r2SCAN meta-GGA predicts that Ac4As3Se in Cmmm has a volume of the unit cell (Z = 2) of 526.1 Å³.

r2SCAN meta-GGA predicts that CuAu-ordered copper aluminium disulphide has a cell volume V (Z = 1) of 73.28 Å³.

DFT (PBEsol) predicts that Al2AsN in P-4m2 has a unit cell volume (4 atoms) of 62.35 Å³.

DFT (PBE) predicts that the Mg-Pb compound MgPb in P6_3/mmc has a conventional cell volume of 115.1 Å³, a number of atoms in the cell of 4 and a volume per atom of 28.77 Å³.

r²SCAN+rVV10 predicts that the beryllium tin phosphide BeSnP2 in I-42d has a unit cell volume of 315.4 Å³ and a number of atoms in the cell of 16.

HSE06 hybrid DFT gives zinc molybdenum oxide in P2_1/c a cell volume V of 630.0 Å³ and a number of formula units Z of 4.

PBE+D3(BJ) gives zinc-blende InP in F-43m a unit cell volume (8 atoms) of 203.8 Å³.

MACE-MPA-0+D3(BJ) (machine-learned potential) gives In2GaAlSb4 in Fmm2 a cell volume of 2020 Å³, a number of formula units Z of 8 and a volume per atom of 31.56 Å³.

r²SCAN+rVV10 predicts that Cs2TlCuMn2Te4 in P4_2/nnm has a unit cell volume of 675.2 Å³ and a number of formula units Z of 2.

MACE-MPA-0 (machine-learned potential) gives carbon dioxide in C2/c a volume of the conventional unit cell (24 atoms) of 193.4 Å³.

optB86b-vdW predicts that tin sesquiselenide in P-3m1 has a conventional cell volume (5 atoms) of 131.2 Å³.

DFT (PBE) gives the calcium nickel chromium oxide CaNiCr2O6 in C2/c a volume of the unit cell (Z = 4) of 483.2 Å³ and a volume per atom of 12.08 Å³.

SG4 gives Zr2Ta2CN in P2/m a cell volume (6 atoms) of 88.33 Å³.

EAM (force field) gives L21-TiNi2Al a conventional cell volume of 222.7 Å³, a number of atoms in the cell of 16 and a volume per atom of 13.92 Å³.

r2SCAN meta-GGA gives the Hf-Ni compound HfNi5 in P6/mmm a unit-cell volume of 74.10 Å³ and a number of atoms in the cell of 6.

AM05 predicts that LaSbAs in P-6m2 has a volume of the conventional unit cell (Z = 1) of 79.87 Å³ and a volume per atom of 26.62 Å³.

BEEF-vdW gives the tin platinum sulfide SnPt3S8 in C2/m (remark: doubtful: it relaxed to a cell whose proportions differ from the given one's by over 8%) a cell volume of 539.8 Å³ and a number of atoms in the cell of 24.

r2SCAN meta-GGA predicts that the gadolinium silver fluoride GdAgF4 in I4_1/amd has a unit cell volume (24 atoms) of 350.6 Å³ and a volume per atom of 14.61 Å³.

DFT (PBEsol) gives the Na-In-Pb compound Na2InPb in F-43m a volume of the conventional unit cell (Z = 4) of 428.9 Å³ and a volume per atom of 26.81 Å³.

MACE-MPA-0 (machine-learned potential) predicts that HfTi2Fe3IrRh2Ga3 in Cm has a unit-cell volume (24 atoms) of 333.5 Å³.

r2SCAN meta-GGA predicts that the iron nickel nitride Fe6Ni2N in P4/mmm has a cell volume of 101.6 Å³ and a number of formula units Z of 1.

r2SCAN meta-GGA predicts that In3GeO6 in Cmc2_1 has a cell volume of 517.6 Å³ and a number of atoms in the cell of 40.

PET-MAD-S 1.6 (machine-learned potential) predicts that the calcium tin selenide CaSn2Se3 in P-3m1 has a cell volume V of 163.7 Å³, a number of formula units Z of 1 and a volume per atom of 27.28 Å³.

MACE-MPA-0 (machine-learned potential) predicts that the Mo-Ir compound MoIr in P-6m2 has a unit cell volume of 29.59 Å³, a number of atoms in the cell of 2 and a volume per atom of 14.80 Å³.

r²SCAN+D3(BJ) predicts that the titanium vanadium tin sulfide TiVSnS6 in R3 has a unit cell volume (hexagonal axes, Z = 3) of 542.6 Å³ and a volume per atom of 20.10 Å³.

DFT (PBEsol) gives Au2CdGeS4 in I-42m a volume of the unit cell of 356.3 Å³ and a number of atoms in the cell of 16.

PET-OMAD-S (machine-learned potential) gives PbCdS2 in I4/mcm a unit cell volume of 349.1 Å³, a number of formula units Z of 4 and a volume per atom of 21.82 Å³.

PBE+D3 gives iridarsenite (iridium diarsenide) a cell volume V of 209.9 Å³ and a number of atoms in the cell of 12.

r2SCAN meta-GGA gives Y6As5Te in C2/m a unit cell volume of 609.8 Å³ and a number of formula units Z of 2.

DFT (PBE) gives the In-Ni-Sn compound In2NiSn in Fm-3m a volume of the conventional unit cell (16 atoms) of 353.4 Å³.

r²SCAN+D4 gives the copper gold arsenide Cu3AuAs in P4/nmm a volume of the unit cell (10 atoms) of 143.5 Å³ and a volume per atom of 14.35 Å³.

CHGNet 0.3.0 (machine-learned potential) predicts that the Nb-Al compound NbAl in I4_1/amd has a conventional cell volume (8 atoms) of 135.4 Å³.